Q: What does r²SCAN+U give for BaCoPuO6 in P-31c?
A: The unit cell volume is 271.3 Å³ and the number of formula units Z is 2.

Task: estimate the PET-OMAD-S (machine-learned potential) result for GeSiO4 in P2_1/c.
Answer: conventional cell volume 103.3 Å³ and number of formula units Z 2

Task: estimate the SOGGA result for MgCdO2 in R3m.
Answer: volume of the unit cell (hexagonal axes) 166.9 Å³, number of formula units Z 3 and volume per atom 13.91 Å³

Task: estimate the LAK result for Sn in Ia-3.
Answer: volume of the unit cell (16 atoms) 566.2 Å³

Q: What does rev-vdW-DF2 give for VAlB in Cmcm?
A: The cell volume V is 131.0 Å³ and the number of atoms in the cell is 12.

Q: What does r²SCAN+rVV10 give for Cu2CdS2 in P-3m1?
A: The cell volume V is 81.95 Å³ and the number of formula units Z is 1.

Task: estimate the r²SCAN+rVV10 result for K3LaP6 in R-3c.
Answer: unit cell volume (hexagonal axes) 1597 Å³, number of atoms in the cell 60 and volume per atom 26.61 Å³

Task: estimate the r2SCAN result for Sc4ZrC3SbHF in P6_3mc.
Answer: unit cell volume 310.2 Å³, number of atoms in the cell 22 and volume per atom 14.10 Å³

Task: estimate the rVV10 result for ScGa3Se2Te4 in R3m.
Answer: cell volume V (hexagonal axes) 813.8 Å³, number of atoms in the cell 30 and volume per atom 27.13 Å³

Q: What does r²SCAN+U+rVV10 give for MnSn5Br12 in C2/m?
A: The conventional cell volume (36 atoms) is 1175 Å³.

Task: estimate the PBEsol result for ThIrCd in P-62m.
Answer: cell volume 195.3 Å³ and number of formula units Z 3

Q: What does r2SCAN give for ordered Mg0.5Zn0.5SiSb2 in I-4?
A: The unit cell volume is 461.3 Å³ and the number of atoms in the cell is 16.